Simulation summary

| compound | space group | system | theory | remark | result | measured |
|---|---|---|---|---|---|---|
| Ba6Nb2O11 | P1 | - | r²SCAN | - | shear modulus 37.2 GPa; modulus of elasticity 97.8 GPa; ν 0.31; mass density 5.86 g/cm^3; K 85.8 GPa; universal elastic anisotropy index 0.13 | Ba6Nb2O11 (phase not stated): density 5.98 g/cm³ (given as specific gravity) |
| Au3SrBa2 | P-3m1, #164 | - | r²SCAN | - | CIE 1976 lightness 71; a* -7; b* (CIELAB color) 35; CIELAB chroma C* 36 | - |
| In8CuY2 | P4/mmm, #123 | - | r²SCAN | - | average volume per atom 24 Å³/atom | - |
| Sn2Ni2Mg | Pmmn, #59 | - | r²SCAN | - | C_abs/V of a small sphere in water (400–700 nm) 18 μm²/μm³; C_abs/V of a small sphere in water (700–1350 nm) 5.7 μm²/μm³ | - |
| Pu2BiK3Te6 | C2/m, #12 | - | HSE | - | calculated smallest direct band-gap energy E_g,dir 2.10 eV | - |
| Ni2CaSrO4 | I4/mmm, #139 | - | HSE | - | net spin moment 0.0 μ_B/atom | - |
| ZrZnBa2S5 | Cmc2_1, #36 | - | r²SCAN+rVV10 | - | shortest Zn–S bond length 2.25 Å; shortest Zr–S bond length 2.47 Å; shortest Ba–S bond length 3.04 Å | - |
| (100) Ti2CoSi2 surface | P4/mbm, #127 | 5.9 Å slab | HSEsol | - | E_vac − E_F 4.2 eV | - |
| post-perovskite NaZnF3 | Cmcm | - | r²SCAN | - | K/μ 2.31; compressional wave velocity 5.20 km s⁻¹; transverse sound velocity 2.73 km s⁻¹; average speed of sound 3.05 km s⁻¹; Debye characteristic temperature 405 K; amorphous limit of the lattice thermal conductivity 1.2 W/m·K | - |
| NbNpCsO6 | Imma, #74 | - | r²SCAN | - | average volume per atom 17 Å³/atom | - |
| SrBaGeO4 | P2_1/m, #11 | - | r²SCAN | has imaginary modes; without LO-TO splitting | highest Γ-point phonon frequency 744 cm^-1 | - |
| MoAl2O6 | P4_2/mnm, #136 | - | r²SCAN | - | net spin moment 0.0 μ_B/atom | - |
| NiIr3Si2 | P-4m2, #115 | - | PET-OMat-S (machine-learned potential) | without LO-TO splitting | highest Γ-point phonon frequency 392 cm^-1 | - |
| EuZrS3 | Pnma | at 300 K | r²SCAN | - | upper cut-off frequency enclosing 50% of the integrated spectral thermal conductivity κ(ω) for 100 nm grains 67 cm^-1; upper cut-off frequency enclosing 90% of the integrated spectral thermal conductivity κ(ω) for 100 nm grains 193 cm^-1 | - |
| AlGaInAs3 | Cc, #9 | - | GFN1-xTB (tight binding) | - | softest optical mode frequency at q = 0 (negative if unstable) 20.21 cm^-1 | - |
| LaNiSb | F-43m | at 300 K | r²SCAN | - | lattice thermal conductivity κ_L 1.5 W/m·K; lattice contribution to thermal conductivity in the isotopically pure limit 1.5 W/m·K; κ_lat (grain size 100 nm) 1.4 W/m·K; phonon thermal diffusivity D_ph 0.90 mm²/s; isochoric heat capacity Cv 1.68 MJ/(m³ K); anharmonic phonon linewidth as a percentage of phonon frequency (weighted by heat capacity) 6.3 | - |
| BiInTi6 | P-6m2, #187 | - | PET-MAD-S 1.6 (machine-learned potential) | - | average volume per atom 18 Å³/atom | - |
| AgFeP2O7 | P21/c | - | r²SCAN+U | - | E above hull 0.0 meV atom⁻¹; mass density 4.26 g/cm^3 | - |
| MgMoTeO6 | P312 | - | GGA-PBEsol | - | softest optical mode frequency at q = 0 (negative if unstable) -156.0 cm^-1 | - |
| quartz-type GeO2 | - | H interstitial (H_i) | HSE | the host may rearrange around H_i(-1); shallow levels aren't counted | most negative stable charge state -1 e | - |
| Be2Au2Cu3 | C2/m, #12 | - | r²SCAN | - | density of electronic states at ε_F 0.24 per eV per atom | - |
| trigonal GeO2(10-11)/Ar(100) interface | - | - | r²SCAN+rVV10 | - | shortest distance across the interface 3.26 Å | - |
| Er3HoTl4S8 | R-3m, #166 | - | r²SCAN+rVV10 | - | shortest Er–S bond length 2.72 Å; shortest Ho–S bond length 2.72 Å; shortest Tl–S bond length 3.20 Å | - |
| Zr3N4 | Fd-3m, #227 | - | HSE06 with spin–orbit coupling | - | Seebeck coefficient S (undoped, DOS scattering, 900 K) -859 μV/K | - |